compound, symmetry, case, theory, result
Zr3CSbN, P-3m1, -, r²SCAN, carbon electric field gradient (V_zz) 0.40 ×10²¹ V/m²; η of the EFG at C 0.00; antimony electric field gradient (V_zz) -19.4 ×10²¹ V/m²; η of the EFG at Sb 0.00; unsigned quadrupole coupling constant (QCC) of Sb 255 MHz; highest Sb NQR frequency 76.6 MHz
Cs2KInF4, Cm, -, WC, calculated energy band gap 3.15 eV
Cs6Mn3Cl14, P3, -, r²SCAN+U+rVV10 shifted to the HSE06 gap, calculated energy difference ΔE (absorption onset minus band gap) 0.00 eV; direct absorption onset at α = 10 μm⁻¹ 2.80 eV; α_direct at λ = 589 nm 0.11 per μm; ideal PCE at 0.5 μm absorber thickness (direct transitions only) 15.4 %
TiTaGaC, P63mc, "(10-10) surface, ending in Ga (out of TiTaGa) over TiTa (out of TiTaGa) and 2 C", r²SCAN, direction-averaged surface stress (tensile positive) 1.7 N/m
BaSr2Te3, P-3m1, -, r²SCAN50, calculated minimum direct energy gap 5.237 eV
magnesium orthovanadate, R-3m, "O_i defect, at the allowed chemical potentials that minimize its formation energy", r²SCAN with HSE06 band edges, midgap formation energy 3.44 eV
K2AgGeBr6, P21/c, -, r²SCAN+rVV10, Fermi-level density of states 0.18 per eV per atom
MnAlTeO6, C2/c, -, r²SCAN+U, manganese electric field gradient (V_zz) -4.93 ×10²¹ V/m²; η of the EFG at Mn 0.58; unsigned quadrupole coupling constant (QCC) of Mn 39.3 MHz; highest Mn NQR frequency 11.1 MHz; aluminum electric field gradient (V_zz) -2.02 ×10²¹ V/m²; η of the EFG at Al 0.37
full-Heusler Co2ZrSn, -, -, r²SCAN, volume-specific absorption cross-section σ_abs/V of a small sphere in H₂O (400–700 nm) 6.5 μm²/μm³; volume-specific absorption cross-section σ_abs/V of a small sphere in H₂O (700–1350 nm) 2.7 μm²/μm³
TiOsAl2, F-43m, -, BEEF-vdW, harmonic mean of the directional hole effective masses 0.550 mₑ
CoGaGe, P4/nmm, "Mn_Co defect, substitution level 1/8", MACE-MPA-0 (machine-learned potential), substitution energy E_sub 0.34 eV
Fe3Ga2, R-3m, "(0001) facet, terminated by a half layer of Fe over Ga", r²SCAN, surface energy γ 1.46 J/m^2
Ni6Sn2B, Fm-3m, -, r²SCAN, cell volume per atom 11.9 A^3/atom
MnCu3, I4/mmm, -, r²SCAN, average QTAIM atomic volume of Mn 11.2 Å³; average QTAIM atomic volume of Cu 12.6 Å³
PtCr2O6, Pnnm, -, HSE, calculated energy band gap 0.88 eV
Ba6RhAg3, P21/c, -, r²SCAN, rhodium electric field gradient (V_zz) -1.02 ×10²¹ V/m²; η of the EFG at Rh 0.70